Calculated properties

- VN (100) covered by TaB$_2$ (10$\bar{1}$1): r2SCAN+rVV10 interfacial work of separation 1.87 J m⁻², closest atomic contact across the interface 2.13 angstrom, work function of TaB$_2$ minus that of VN 0.78 eV
- Ru (0001) on top of ScB$_2$ (10$\bar{1}$1): r2SCAN+rVV10 interfacial work of separation 4.24 J m⁻², min(W$_{sep}$, 2γ_metal) 4.24 J m⁻², Young's contact angle 72 degrees, interfacial spacing d 1.76 angstrom
- PrOCl (001) covered by PtSi (011): r2SCAN+rVV10 (remark: this method failed a lab check: work of separation) interfacial work of separation 0.359 J m⁻²
- CoAl$_2$O$_4$ (111) covered by Ti$_2$AlN (0001): r2SCAN+rVV10 (remark: this method failed a lab check: work of separation) interfacial work of separation 3.04 J m⁻²
- tetragonal ZrO$_2$ (100) covered by Cu$_2$ZnSnS$_4$ (100): r2SCAN+rVV10 interfacial work of separation 0.524 J m⁻², closest atomic contact across the interface 1.66 angstrom, interface dipole potential 1.73 eV
- KGa$_3$ (112) covered by TiPtSn (100): r2SCAN+rVV10 interfacial work of separation 1.82 J m⁻², closest atomic contact across the interface 2.50 angstrom, interface dipole potential 0.76 eV
- Fm-3m SrSe(100) on Fm-3m CaTe(100), fit 2: r2SCAN+rVV10 interfacial work of separation 0.325 J m⁻², closest atomic contact across the interface 3.21 angstrom, interface dipole potential -0.385 eV
- I-42d CdSnP2(100) on I-42d MgGeAs2(001), fit 3: r2SCAN+rVV10 interfacial work of separation 2.24 J m⁻², minimum atom–atom separation across the interface 2.29 angstrom
- P4/nmm SrTiN2(001) on F-43m GaP(100): r2SCAN+rVV10 interfacial work of separation 1.39 J m⁻², closest atomic contact across the interface 1.95 angstrom, interface dipole potential -2.75 eV
- WN (10$\bar{1}$0) covered by Co$_2$Al$_9$ (001): r2SCAN+rVV10 interfacial work of separation 2.26 J m⁻², closest atomic contact across the interface 1.97 angstrom, work function of Co$_2$Al$_9$ minus that of WN -0.66 eV
- Ba$_3$As$_2$O$_8$ (0001) covered by TiGe$_2$ (010): r2SCAN+rVV10 (remark: this method failed a lab check: work of separation) interfacial work of separation 0.308 J m⁻²
- SnO$_2$ (100) covered by KAlF$_4$ (001): r2SCAN+rVV10 interfacial work of separation 0.165 J m⁻², closest atomic contact across the interface 2.97 angstrom, interface dipole potential 0.0284 eV
- NaCl (100) covered by CdTe (110): r2SCAN+rVV10 interfacial work of separation 0.167 J m⁻², closest atomic contact across the interface 3.25 angstrom, interface dipole potential 0.102 eV
- Ga (010) on top of Nb-terminated NbB$_2$ (0001): r2SCAN+rVV10 interfacial work of separation 3.70 J m⁻², min(W$_{sep}$, 2γ_metal) 2.64 J m⁻², Young's contact angle 0 degrees, interfacial spacing d 2.11 angstrom
- SnO$_2$ (110) covered by LaOBr (001): r2SCAN+rVV10 interfacial work of separation 0.345 J m⁻², closest atomic contact across the interface 2.87 angstrom, interface dipole potential -0.805 eV
- SnO$_2$ (100) covered by AgCl (110), fit 3: r2SCAN+rVV10 interfacial work of separation 0.551 J m⁻², closest atomic contact across the interface 2.18 angstrom, interface dipole potential 0.175 eV
- NdTe (100) covered by WSi$_2$ (001): r2SCAN+rVV10 interfacial work of separation 2.27 J m⁻², closest atomic contact across the interface 3.12 angstrom, work function of WSi$_2$ minus that of NdTe 1.57 eV
- SiC$_2$N$_4$ (110) covered by Al (110): r2SCAN+rVV10 (remark: this method failed a lab check: work of separation) interfacial work of separation 0.17 J m⁻²
- Fm-3m Al(100) on I41/a SrWO4(001): r2SCAN+rVV10 (remark: this method failed a lab check: work of separation) interfacial work of separation 0.676 J m⁻²
- Cu$_2$O (110) covered by SnF$_3$ (100), fit 3: r2SCAN+rVV10 interfacial work of separation 0.265 J m⁻², closest atomic contact across the interface 1.90 angstrom, interface dipole potential 0.511 eV
- ZnO (10$\bar{1}$0) covered by CoSn$_2$ (100): r2SCAN+rVV10 (remark: this method failed a lab check: work of separation) interfacial work of separation 0.957 J m⁻²
- CuInS$_2$ (103) covered by tetragonal MoO$_2$ (100): r2SCAN+rVV10 (remark: this method failed a lab check: work of separation) interfacial work of separation 1.02 J m⁻²
- K$_2$PdCl$_4$ (001) covered by CaMg$_2$N$_2$ (10$\bar{1}$1): r2SCAN+rVV10 interfacial work of separation 0.43 J m⁻², closest atomic contact across the interface 2.56 angstrom, interface dipole potential 0.91 eV
- PbS (110) covered by GaSb (110), fit 3: r2SCAN+rVV10 interfacial work of separation 0.940 J m⁻², closest atomic contact across the interface 2.36 angstrom, interface dipole potential 0.615 eV
- GaP (110) covered by CaPdF$_6$ (01$\bar{1}$2): r2SCAN+rVV10 interfacial work of separation 0.981 J m⁻², closest atomic contact across the interface 1.62 angstrom, interface dipole potential 0.787 eV
- K$_3$P (10$\bar{1}$0) covered by CuAl (001): r2SCAN+rVV10 (remark: this method failed a lab check: work of separation) interfacial work of separation 1.30 J m⁻²
- PdTe$_2$ (0001) covered by Nb$_3$Pt (111): r2SCAN+rVV10 interfacial work of separation 3.14 J m⁻², closest atomic contact across the interface 2.72 angstrom, work function of Nb$_3$Pt minus that of PdTe$_2$ -0.975 eV
- Pm-3m TbZn(111) on R-3m Sb(0001): r2SCAN+rVV10 interfacial work of separation 2.19 J m⁻², closest atomic contact across the interface 2.85 angstrom, work function of TbZn minus that of Sb -1.68 eV
- LuMg (100) covered by MnSb (10$\bar{1}$0): r2SCAN+rVV10 interfacial work of separation 2.37 J m⁻², closest atomic contact across the interface 2.85 angstrom, work function of MnSb minus that of LuMg 1.51 eV
- I41/amd GdVO4(100) on Pmn21 AgCd2GaS4(100): r2SCAN+rVV10 interfacial work of separation 0.59 J m⁻², closest atomic contact across the interface 2.28 angstrom, interface dipole potential -0.29 eV
- ZnO (10$\bar{1}$0) covered by VNi$_3$ (101): r2SCAN+rVV10 (remark: this method failed a lab check: work of separation) interfacial work of separation 3.03 J m⁻²
- monoclinic HfZrO$_4$ (001) [ferroelectric hafnia (100)] covered by Cs$_2$TeCl$_6$ (100): r2SCAN+rVV10 interfacial work of separation 0.342 J m⁻², closest atomic contact across the interface 2.77 angstrom, interface dipole potential -2.43 eV